Task: estimate the r2SCAN meta-GGA result for ThCo [Cmcm, #63].
Answer: interband ε2 (0.5 eV) 35, interband ε2 (0.75 eV) 49, interband ε2 (1 eV) 42, interband ε2 (1.25 eV) 36, interband ε2 (1.5 eV) 36 and interband ε2 (2 eV) 31

Q: What does r2SCAN meta-GGA give for Sc3RhZn3Ge2 [P-62m, #189]?
A: The interband ε2 (3 eV) is 17 and the interband ε2 (5 eV) is 9.1.

Q: What does r2SCAN+rVV10 give for La4GeBi2Se [P2/m, #10]?
A: The interband ε2 (3 eV) is 11 and the interband ε2 (5 eV) is 9.5.

Task: estimate the r2SCAN meta-GGA result for TiMn2C [P4/nmm].
Answer: interband ε2 (0.5 eV) 17, interband ε2 (0.75 eV) 20, interband ε2 (1 eV) 16, interband ε2 (1.25 eV) 17, interband ε2 (1.5 eV) 18 and interband ε2 (2 eV) 19

Q: What does r2SCAN meta-GGA give for MoCr2Rh5 [I4/mmm, #139]?
A: The interband ε2 (0.5 eV) is 114, the interband ε2 (0.75 eV) is 88, the interband ε2 (1 eV) is 78, the interband ε2 (1.25 eV) is 61, the interband ε2 (1.5 eV) is 47 and the interband ε2 (2 eV) is 34.

Task: estimate the r2SCAN meta-GGA result for Zr8Zn [I4/mmm].
Answer: interband ε2 (0.5 eV) 118, interband ε2 (0.75 eV) 73, interband ε2 (1 eV) 59, interband ε2 (1.25 eV) 37, interband ε2 (1.5 eV) 27 and interband ε2 (2 eV) 18

Q: What does r2SCAN meta-GGA give for Pd2AgB [R3m, #160]?
A: The interband ε2 (0.5 eV) is 28, the interband ε2 (0.75 eV) is 10, the interband ε2 (1 eV) is 6.9, the interband ε2 (1.25 eV) is 8.7, the interband ε2 (1.5 eV) is 17 and the interband ε2 (2 eV) is 21.

Task: estimate the r2SCAN meta-GGA result for CaAu2GaAl [P4/nmm, #129].
Answer: interband ε2 (3 eV) 6.7 and interband ε2 (5 eV) 6.0

Task: estimate the r2SCAN meta-GGA result for Y3MgAg3In2 [Amm2, #38].
Answer: interband ε2 (3 eV) 11 and interband ε2 (5 eV) 5.4

Task: estimate the r2SCAN meta-GGA result for Ta2Zn3Al [P63/mmc, #194].
Answer: interband ε2 (3 eV) 14 and interband ε2 (5 eV) 11

Task: estimate the r2SCAN meta-GGA result for MgCrIn5 [P4/mmm, #123].
Answer: interband ε2 (3 eV) 12 and interband ε2 (5 eV) 2.6

Task: estimate the r2SCAN meta-GGA result for Pt3Au7 [C2/m, #12].
Answer: interband ε2 (0.5 eV) 68, interband ε2 (0.75 eV) 40, interband ε2 (1 eV) 31, interband ε2 (1.25 eV) 29, interband ε2 (1.5 eV) 24 and interband ε2 (2 eV) 16